[r2SCAN] orthorhombic Ce2HN5W2 (Amm2, no. 38): 5d orbital population per Ce atom (occupied states) = 1.4, centroid of the occupied Ce 5d PDOS (EF = 0) = -4.53 eV, 4f orbital population per Ce atom (occupied states) = 1.2, centroid of the occupied Ce 4f PDOS (EF = 0) = -0.66 eV, 5d orbital population per W atom (occupied states) = 3.8, centroid of the occupied W 5d PDOS (EF = 0) = -4.81 eV
[r2SCAN] trigonal AgCl6IrMg (P-31c, no. 163): 4d orbital population per Ag atom (occupied states) = 9.9, centroid of the occupied Ag 4d PDOS (E_VBM = 0) = -2.16 eV, 5d orbital population per Ir atom (occupied states) = 7.4, centroid of the occupied Ir 5d PDOS (E_VBM = 0) = -2.24 eV, 3p orbital population per Cl atom (occupied states) = 5.5, centroid of the occupied Cl 3p PDOS (E_VBM = 0) = -3.40 eV
[r2SCAN] trigonal CaCu2Ge2Y (P-3m1, no. 164): 4p orbital population per Ge atom (occupied states) = 3.7, centroid of the occupied Ge 4p PDOS (EF = 0) = -2.10 eV
[r2SCAN] La3Pd4Al2 (C2/m): 5d orbital population per La atom (occupied states) = 2.0, centroid of the occupied La 5d PDOS (EF = 0) = -2.19 eV, 4f orbital population per La atom (occupied states) = 0.2, centroid of the occupied La 4f PDOS (EF = 0) = -2.07 eV, 4d orbital population per Pd atom (occupied states) = 9.2, centroid of the occupied Pd 4d PDOS (EF = 0) = -3.49 eV
[r2SCAN] Li4Ge3SiO10 (P1): 4s orbital population per Ge atom (occupied states) = 0.6, centroid of the occupied Ge 4s PDOS (E_VBM = 0) = -7.27 eV, 4p orbital population per Ge atom (occupied states) = 1.0, centroid of the occupied Ge 4p PDOS (E_VBM = 0) = -3.88 eV, 3p orbital population per Si atom (occupied states) = 0.9, centroid of the occupied Si 3p PDOS (E_VBM = 0) = -3.87 eV
[r2SCAN] rhombohedral Au15Ba2In2 (R-3m, no. 166): 5p orbital population per Ba atom (occupied states) = 6.0, centroid of the occupied Ba 5p PDOS (EF = 0) = -13.70 eV, 5d orbital population per Au atom (occupied states) = 9.8, centroid of the occupied Au 5d PDOS (EF = 0) = -4.48 eV, 5s orbital population per In atom (occupied states) = 1.5, centroid of the occupied In 5s PDOS (EF = 0) = -5.27 eV
[r2SCAN] trigonal AcBiO6Sn (P-31c, no. 163): 2p orbital population per O atom (occupied states) = 5.0, centroid of the occupied O 2p PDOS (E_VBM = 0) = -1.57 eV
[r2SCAN] cubic AuCuMgZr (F-43m, no. 216): 4d orbital population per Zr atom (occupied states) = 3.5, centroid of the occupied Zr 4d PDOS (EF = 0) = -2.20 eV, 3d orbital population per Cu atom (occupied states) = 9.7, centroid of the occupied Cu 3d PDOS (EF = 0) = -2.97 eV, 5d orbital population per Au atom (occupied states) = 9.6, centroid of the occupied Au 5d PDOS (EF = 0) = -5.39 eV
[r2SCAN] monoclinic Ga3SiSr3 (C2/m, no. 12): 4s orbital population per Ga atom (occupied states) = 1.4, centroid of the occupied Ga 4s PDOS (EF = 0) = -5.87 eV, 4p orbital population per Ga atom (occupied states) = 2.6, centroid of the occupied Ga 4p PDOS (EF = 0) = -1.94 eV, 3p orbital population per Si atom (occupied states) = 3.2, centroid of the occupied Si 3p PDOS (EF = 0) = -3.12 eV
[r2SCAN+rVV10] orthorhombic O2Rb3Tl (Pmmn, no. 59): 4p orbital population per Rb atom (occupied states) = 5.9, centroid of the occupied Rb 4p PDOS (E_VBM = 0) = -10.87 eV, 6s orbital population per Tl atom (occupied states) = 1.6, centroid of the occupied Tl 6s PDOS (E_VBM = 0) = -4.70 eV, 6p orbital population per Tl atom (occupied states) = 1.2, centroid of the occupied Tl 6p PDOS (E_VBM = 0) = -1.27 eV
[r2SCAN] orthorhombic CoGa3Y (Pnma, no. 62): 4p orbital population per Ga atom (occupied states) = 2.2, centroid of the occupied Ga 4p PDOS (EF = 0) = -3.35 eV
[r2SCAN+rVV10] tetragonal As2BaSn (I4/mcm, no. 140): 5p orbital population per Ba atom (occupied states) = 6.0, centroid of the occupied Ba 5p PDOS (EF = 0) = -13.65 eV, 5s orbital population per Sn atom (occupied states) = 1.3, centroid of the occupied Sn 5s PDOS (EF = 0) = -7.87 eV, 5p orbital population per Sn atom (occupied states) = 2.3, 4s orbital population per As atom (occupied states) = 1.7
[r2SCAN] orthorhombic Hf2Pt5Ru (Pbam, no. 55): 5d orbital population per Hf atom (occupied states) = 2.9, centroid of the occupied Hf 5d PDOS (EF = 0) = -3.62 eV, 4d orbital population per Ru atom (occupied states) = 7.4, centroid of the occupied Ru 4d PDOS (EF = 0) = -2.20 eV, 5d orbital population per Pt atom (occupied states) = 8.9, centroid of the occupied Pt 5d PDOS (EF = 0) = -3.82 eV
[r2SCAN+U] pyrochlore Dy2O7V2: 5d orbital population per Dy atom (occupied states) = 1.2, centroid of the occupied Dy 5d PDOS (E_VBM = 0) = -4.22 eV, 3d orbital population per V atom (occupied states) = 2.9, centroid of the occupied V 3d PDOS (E_VBM = 0) = -3.43 eV, 2p orbital population per O atom (occupied states) = 4.9, centroid of the occupied O 2p PDOS (E_VBM = 0) = -3.54 eV
[r2SCAN] hexagonal AlPd3Zr2 (P63/mmc, no. 194): 4d orbital population per Zr atom (occupied states) = 2.9, centroid of the occupied Zr 4d PDOS (EF = 0) = -2.08 eV, 4d orbital population per Pd atom (occupied states) = 9.2, centroid of the occupied Pd 4d PDOS (EF = 0) = -3.78 eV, 3p orbital population per Al atom (occupied states) = 2.4, centroid of the occupied Al 3p PDOS (EF = 0) = -3.11 eV
[r2SCAN] YSc2In (P4/mmm): 4d orbital population per Y atom (occupied states) = 2.3, centroid of the occupied Y 4d PDOS (EF = 0) = -1.33 eV, 3d orbital population per Sc atom (occupied states) = 1.8, centroid of the occupied Sc 3d PDOS (EF = 0) = -1.00 eV, 5s orbital population per In atom (occupied states) = 1.2, centroid of the occupied In 5s PDOS (EF = 0) = -5.80 eV